Computed values

According to DFT-r2SCAN, SrAg4Zn2 in I4/mmm has an electrons per atom (filled shells, Ag 4d) of 9.9, a band centre from the Fermi level (filled shells, Ag 4d) of -5.13 eV, an electrons per atom (filled shells, Zn 3d) of 10 and a band centre from the Fermi level (filled shells, Zn 3d) of -7.51 eV.
According to r²SCAN+U, Li4MnFeO6 in C2 has an energy above hull of 10 meV/atom and a density of 3.87 g/cm³.
According to SevenNet-l3i5 (machine-learned potential), Nb4WCr intermetallic in P4/mmm, No. 123 has a lowest optical phonon at the zone centre (negative if imaginary) of 63.07 cm⁻¹.
According to DFT-r2SCAN, DyZn5 in P6/mmm has a plasma frequency of 5.22 eV, a rms Fermi velocity of 7.79 ×10⁵ m/s, a resistivity times mean free path of 14.6 ×10⁻¹⁶ Ω m², a lowest plasma frequency of 4.96 eV, a highest plasma frequency of 5.71 eV and a resistivity times mean free path along best axis of 13.1 ×10⁻¹⁶ Ω m².
According to r²SCAN+rVV10, BaIn2BiSb (barium indium bismuth antimonide) in Pm, No. 6 has a bulk modulus of 35 GPa.
At the DFT-HSE06 level, SrCd5 intermetallic in P6/mmm, No. 191 shows a calculated band gap of 0.00 eV.
At the HISS+SOC level, YZr2Rh intermetallic in P4mm, No. 99 (remark: doubtful: it relaxed to a cell whose proportions differ from the given one's by over 8%) shows a calculated band gap of 0.00 eV.
At the r²SCAN+rVV10 level, ReTl2Br4Cl2 in C2/m, No. 12 shows a calculated least direct gap of 1.75 eV and a calculated band gap with spin-orbit coupling of 1.30 eV.
According to DFT-r2SCAN, Al2O3 (aluminum oxide) in C2/m, No. 12 (at 600 K) has a lattice thermal conductivity of 13 W/(m K), an isotopically pure lattice thermal conductivity of 13 W/(m K), a lattice thermal conductivity in 100 nm grains of 8.7 W/(m K), a lattice thermal diffusivity of 3.2 mm²/s, an isochoric heat capacity of 3.95 MJ/(m³ K) and a heat capacity weighted anharmonic linewidth percent of frequency of 1.6.
According to Boltzmann equation in r²SCAN+U, CuPdO2 in P42/mmc (temperature: 300) (remark: without scattering by spins) has a mean lattice thermal conductivity in r2SCAN+U at 300 K of 52.5 W/(m K), a lattice thermal conductivity in its worst direction at 300 K by the Boltzmann equation in r2SCAN+U of 51.99 W/(m K) and a ratio of the best direction's lattice thermal conductivity to the worst's at 300 K by the Boltzmann equation in r2SCAN+U of 1.03.
According to r²SCAN+rVV10, the (111) facet of Sc2Ti2O7 (scandium titanium oxide) in C2/m, No. 12 (remark: about 0.9 eV more on a face of like energy) has a surface semilocal electron affinity of 2.90 eV and a surface semilocal ionisation energy of 7.10 eV.
At the DFT-r2SCAN level, CsLiPuO3 in P21/m shows an energy above hull of 0.0 meV/atom, a cohesive energy of 4.96 eV/atom, a density of 6.64 g/cm³ and a formation energy with spin-orbit coupling of -2.642 eV/atom.
According to DFT-r2SCAN, Mg2In3Sn2 intermetallic in P-1, No. 2 has an elastic constant (C11) of 54.8 GPa, an elastic constant (C12) of 41.2 GPa, an elastic constant (C13) of 42.6 GPa, an elastic constant (C22) of 60.2 GPa, an elastic constant (C23) of 37.5 GPa and an elastic constant (C33) of 56.7 GPa.
At the DFT-HSE06 level, SnAlAsO6 in P-31c, No. 163 shows a calculated band gap of 3.73 eV.
At the DSH level, SnMgSe2 (tin magnesium selenide) in Pmmn, No. 59 (remark: doubtful) shows an onset of strong absorption (10 per μm) of 1.651 eV and an extinction coefficient at 589 nm of 0.730.
According to HSE06 + spin-orbit coupling, monoclinic Cu2SiS3 has a undoped conductivity over relaxation time (best conducting, 900 K) of 0.00037 ×10¹⁸ per Ω m s, a undoped conductivity over relaxation time (second, 900 K) of 7.8e-05 ×10¹⁸ per Ω m s and a undoped conductivity over relaxation time (third, 900 K) of 7.5e-05 ×10¹⁸ per Ω m s.